Simulation summary

LaMnSi2 in Cmcm, orthorhombic | PBEsol | conventional cell volume (16 atoms): 287.2 Å³
RhCd2Zn3 in P4/mmm | PET-OMat-S (machine-learned potential) | volume of the conventional unit cell: 102.1 Å³ | number of formula units Z: 1
AlIn3PSb3 in P3m1, trigonal | r2SCAN | unit cell volume: 250.1 Å³ | number of formula units Z: 1
Li2O5Zn4 in I-4, tetragonal | HSE06 | volume of the conventional unit cell: 240.5 Å³ | number of formula units Z: 2
SnPO4 in C2 | r2SCAN | unit cell volume (24 atoms): 341.3 Å³
BaF6NbTa in P312, trigonal | PBEsol | unit cell volume: 133.0 Å³ | number of formula units Z: 1
HfKLaO6Ti in F-43m, cubic | r2SCAN | cell volume (Z = 4): 511.5 Å³
Co2MnTl3 in P4/mmm, tetragonal | MACE-MPA-0 (machine-learned potential) | conventional cell volume: 106.0 Å³ | number of formula units Z: 1